DFT results

Ca4P6N12S in No. 217 by r2SCAN => strongest infrared line 1078 cm-1, strongest infrared line's intensity 18735 km/mol, total infrared intensity 31896 km/mol, highest polar longitudinal frequency 1212 cm-1
SrPbO2 in No. 26 by r2SCAN+rVV10 => volume 17.4 Å³/atom
Hf5Al3N in No. 193, Hf 4f core level, reference: hafnium, in space group 194 by r2SCAN => binding energy from the Fermi level 14.00 eV, binding energy shift -0.20 eV, initial state part of the shift -0.28 eV, screening part of the shift 0.08 eV
SrSbO2Cl in No. 63 by r2SCAN => rms displacement at 298 K (O, a) 0.088 Å, rms displacement at 298 K (O, b) 0.114 Å, rms displacement at 298 K (O, c) 0.084 Å, rms displacement at 298 K (Cl, a) 0.130 Å, rms displacement at 298 K (Cl, b) 0.126 Å, rms displacement at 298 K (Cl, c) 0.108 Å
Rb2PtBr2Cl4 in No. 139 by r2SCAN+rVV10 => distance to the next valence band 0.00 eV
MgTiPdZn in No. 216 by r2SCAN => states at the Fermi level 0.59 per eV per atom
thulium oxyselenide (Tm2O2Se) in No. 164 by r2SCAN => mean Bader basin volume (Tm) 13.1 Å³, mean Bader basin volume (O) 13.7 Å³, mean Bader basin volume (Se) 28.3 Å³
niobium tin carbide MAX phase in No. 194 by PBEsol with spin–orbit coupling => plasma energy 5.5 eV, root mean square Fermi speed 0.65 ×10⁶ m/s, states of both spins at Fermi level 0.42 per eV per atom, electron phonon coupling lambda 0.40, transport electron phonon coupling 0.43, phonon energy below which half of the transport coupling lies 22 meV
La2MgRh2 in Immm by r2SCAN => reflectance (450 nm) 48 %, reflectance (550 nm) 47 %, reflectance (633 nm) 49 %, reflectance (650 nm) 50 %
ordered HgMo0.5W0.5O4 in No. 5 by CHGNet 0.3.0 (machine-learned potential) => bulk modulus 50 GPa
cubic cesium perchlorate in No. 216 by r2SCAN => elastic constant (C11) 29.5 GPa, elastic constant (C12) 5.6 GPa, elastic constant (C44) 5.0 GPa
In2BiSe in I41/amd by r2SCAN+rVV10 => states at the Fermi level per eV per atom of its element (In 5s) 0.17, states at the Fermi level per eV per atom of its element (In 5p) 0.14, states at the Fermi level per eV per atom of its element (Bi 6s) 0.024, states at the Fermi level per eV per atom of its element (Bi 6p) 0.29, states at the Fermi level per eV per atom of its element (Se 4p) 0.15
LaCu3Se3(11-21) surface in No. 162 by r2SCAN => surface energy 0.33 J/m2
Ba3Ga10GeO20(100) surface in No. 12, top layer 2 O, then Ba by r2SCAN => filled surface states above valence top 0.15 eV, empty surface states below conduction bottom 0.33 eV, tensile surface stress averaged over directions 2.8 N/m
Na3GaRh2O6 in No. 12 by r2SCAN => energy above hull 0.0 meV/atom, cohesive energy 4.43 eV/atom, density 5.76 g/cm³
CoPtNi3Al5 in No. 107, -3% biaxial strain in the (001) plane by r2SCAN => volume 12.0 Å³/atom